{"compound": "palladium tin oxide (Pd3SnO8)", "space_group": "P21/c", "method": "r2SCAN", "shear modulus [GPa]": 94, "E [GPa]": 244}
{"compound": "Fe-Au compound FeAu2", "space_group": "I4/mmm", "method": "PBEsol+DMFT at 600 K with a fixed double counting", "magnetic-ion share of the DMFT DOS at the gap edge where that share is smaller (0 if gapless or if a wide band sets the gap) [%]": 0.00, "mean long-time local moment on iron in dynamical mean-field theory [μ_B]": 2.71}
{"compound": "lithium americium nitride (Li2AmN2)", "space_group": "P-3m1", "method": "r2SCAN", "ΔEf [eV per atom]": -0.9}
{"compound": "barium gadolinium platinum oxide (Ba4GdPt3O12)", "space_group": "C2/m", "method": "r2SCAN", "number of 5d electrons per platinum atom in filled states": 7.6, "centre of gravity of the occupied Pt 5d states with respect to the Fermi energy [eV]": -4.04, "number of 2p electrons per oxygen atom in filled states": 5.0, "centre of gravity of the occupied O 2p states with respect to the Fermi energy [eV]": -2.99}